DFT results

r²SCAN+rVV10 predicts that Ba3Zn2Sb2As2 in C2/m has a magnitude of e²qQ/h at the Sb site of 473 MHz, a highest nuclear quadrupole resonance frequency of antimony of 136 MHz, an As-site V_zz of 5.96 ×10²¹ V/m², a (V_xx − V_yy)/V_zz at the As site of 0.93, a magnitude of e²qQ/h at the As site of 44.8 MHz and a highest nuclear quadrupole resonance frequency of arsenic of 25.4 MHz.
r²SCAN+U+rVV10 gives the titanium tungsten oxide TiW₂O₇ in P1̄ a volume per atom of 11.2 Å^3/atom.
r²SCAN with the coupling to phonons predicts that Li2AlB2 in R-3m (spin-orbit: if heavy) has a r2SCAN electronic specific heat coefficient γ, including any spin-orbit correction of 4.91 mJ/(mol K²).
the study of adsorption in HSE06+D4 (starting from r²SCAN's structures) predicts that the (001) surface of NbW intermetallic in Cmmm has an adsorption energy E_ads of CO calculated using HSE06 with the D4 dispersion correction of -2.71 eV.
r²SCAN predicts that Sr2(O2)F2 in C2/m (at 300 K) has a median mean free path of heat-carrying phonons of 19 nm, a median v_g of heat-carrying phonons of 2.7 km/s and a median heat-carrier lifetime of 6.3 ps.
G0W0+BSE gives CoAsO4 in C2/m (at 6 GPa) an energy of the lowest optically active exciton of 2.694 eV.
As measured, NbB2 (P6/mmm) has a Debye temperature of 606 K (calorimetric, low-temperature heat capacity). r²SCAN predicts that AlB2-type NbB₂ in P6/mmm (remark: metallic, and in good metals electrons carry most of the heat) has a Wiedemann–Franz electronic thermal conductivity at room temperature of 74 W m-1 K-1, a K/G of 1.41, a longitudinal acoustic velocity of 9.16 km/s, a shear-wave speed c_s of 5.53 km/s, a mean sound speed of 6.11 km/s, a Debye temperature (Θ_D) of 868 K and a minimal lattice thermal conductivity (k_min) of 2.6 W m-1 K-1.
r²SCAN+rVV10 gives Ba₂SiTe₄ in P2₁/m an upper limit of the phonon spectrum of 371 cm-1, an ω_LO,max at Γ of 371 cm-1, a mean phonon frequency of 116 cm-1, a T_D derived from the average phonon frequency of 223 K, a largest phonon band gap of 183 cm-1 and a vibrational zero-point energy of 21.6 meV/atom.
HSE06 predicts that a N dopant on a Se site (N_Se) in yttrium copper selenide YCuSe₂ in P2/m (2n site at (0.26, 0.5, 0.17)) has an acceptor ionization energy (0/-1) of 0.03 eV and a (0/-1) charge transition level below the CBM of 1.58 eV.
PET-MAD-S 1.6 (machine-learned potential) gives the sodium lithium silver antimonide NaLiAgSb in F4̄3m a lowest zone-center optical phonon frequency (negative if imaginary) of 88.71 cm-1.
Experimentally, MgFe2O4 (spinel, Fd-3m) has a density of 4.52 g/cm³ (X-ray density). r²SCAN+U predicts that the magnesium iron oxide MgFe₂O₄ in C2/m has an energy above the convex hull of 101 meV/atom and a crystallographic density D_x of 4.54 g cm⁻³.
PBEsol predicts that BSi₂P in I4̄2d (at 6 gigapascals) has a lowest zone-center optical phonon frequency (negative if imaginary) of 186.3 cm-1.
r²SCAN gives SmHO in P4/nmm a formation energy of -2.41 eV/atom.
HSE12s predicts that Ti₂Nb₂WRu₃ intermetallic in P4/mmm has a calculated band-gap energy of 0.00 eV.
r²SCAN gives Sr2Zn3Ga4Si in P-4m2 a near-Fermi-level density of states (DOS, window half-width ≈ 0.2 eV) of 0.279 states/eV per atom.
HSE06 gives the cesium cerium chloride CsCeCl₅ in C2/c a calculated band-gap energy of 2.92 eV.
PBEsol+DMFT predicts that Ta₄Ru₃Co intermetallic in I4/mmm has a maximum dynamically screened moment of a d shell in the paramagnetic state of 0.860 Bohr magnetons, a largest instantaneous d-shell magnetic moment of 1.593 Bohr magnetons and a m*/m_band of 1.540.
r²SCAN gives the lanthanum manganese gallium sulfide La₃MnGaS₇ in P6₃ (for T = 300 K) a cubic anharmonic force as a percentage of the harmonic force at classical thermal displacements of 18, a percentage contribution of four-phonon processes to the scattering of heat-carrying phonons of 7 and a Wigner coherence term as a percentage of total κ_L of 13.
r²SCAN gives La₃Zn₃SbSi₂O₁₄ in P321 an energy above the convex hull of 2 meV/atom, a cohesion energy of 5.72 eV/atom, a crystallographic density D_x of 5.51 g cm⁻³ and a SOC-corrected formation energy of -2.768 eV/atom.
HSE06 gives CaAgAsO₄ in Cmcm a calculated band-gap energy of 3.12 eV.
r²SCAN predicts that the molybdenum gallium tin carbide Mo₄GaSnC₂ in P6̄m2 has a Ga-site V_zz of -11.7 ×10²¹ V/m², a (V_xx − V_yy)/V_zz at the Ga site of 0.00, a magnitude of e²qQ/h at the Ga site of 48.3 MHz, a highest nuclear quadrupole resonance frequency of gallium of 24.2 MHz, a Sn-site V_zz of -25.9 ×10²¹ V/m² and a (V_xx − V_yy)/V_zz at the Sn site of 0.00.
r²SCAN+U predicts that Cr₄OF₁₁ in P1 has a Weiss temperature θ_W of 560 K.
HSE06 gives GaH₂(BH₄) in C2/c a calculated E_g^dir of 6.35 eV and a calculated energy gap including spin-orbit interaction of 6.15 eV.
PBEsol gives Hf₅Cr intermetallic in P4/mmm a formation energy of 0.12 eV/atom.
r²SCAN+U gives the indium titanium fluoride InTiF₄ in C2/c an effective density of states in the valence band at room temperature of 1.8e+20 per cm³, an energy offset ΔE to the next same-spin valence band of 0.42 eV and an energy spacing ΔE between the α- and β-spin valence-band tops of 0.78 eV.
r²SCAN predicts that amorphous Ta74Si26 (remark: a learned potential made the glass) has a Kubo–Greenwood electrical resistivity at room temperature of 192 micro-ohm cm.
sX-LDA gives CaMg₅N₂Bi₂ in I4/mmm (remark: doubtful: it includes the strain energy of another functional's geometry) an energy relative to the composition-weighted average of Ca₃NBi and Mg₃NBi in their Pm3̄m forms of 11.33 meV/atom.
r²SCAN gives Y₂MnFeGe₂C in Cm a shear modulus G of 62.7 GPa, a Young's modulus E of 155 GPa, a Poisson's ratio ν of 0.24, a crystallographic density D_x of 6.26 g cm⁻³, a bulk modulus of 96.5 GPa and a Ranganathan–Ostoja-Starzewski anisotropy index of 0.75.
r²SCAN predicts that MgNiIr₅CdB₂ in Cmmm has a formation energy of -0.27 eV/atom.
r²SCAN gives the lanthanum cobalt gold nitride La₆CoAu₂N in P2₁/c an electronic density of states N(E_F) with SO coupling of 0.91 per eV per atom.
r²SCAN predicts that the (100) surface of cubic Laves phase TiCr₂ (a half-occupied layer of Cr termination above Ti) has an outward displacement of the outermost Cr atoms relative to the slab centre of -0.14 Å.
PBEsol gives the ruthenium cobalt lead oxide RuCoPbO₆ in P312 (at 4 gigapascals) (remark: doubtful; without LO-TO splitting) a maximum zone-center phonon frequency (no LO-TO splitting) of 665 cm-1.